Computed values

At the r²SCAN level, Cu3Au-type Pt3Sc shows an average distance an electron travels between collisions at 300 K of 8.702 nm.